crystal  space group  case  functional  remark  result
BaZr2F10  C2/c  (11-2) surface  r²SCAN  -  γ_surf 0.3 J/m²
NiCu  P4/nmm, No. 129  -  r2SCAN+SOC  -  spin magnetisation 0.34 T
SrNi4Sn6  I-42m, No. 121  -  r²SCAN  -  mean imaginary part of the interband dielectric function from 800 to 2500 nm 33
(HfO2)0.663(SiO2)0.25(Al2O3)0.087 glass  -  -  r2SCAN with HSE06's shift  a learned potential made the glass  computed Tauc-plot optical bandgap 5.796 eV; RI at 633 nm 1.906